DFT results

We ran PBE+D3(BJ) on C15 Bi$_2$K and found that its cell volume V is 845.2 Å³ and its number of atoms in the cell is 24.

When V3SeS3 in Cm is calculated with PBEsol, the cell volume V (14 atoms) is 214.6 Å³.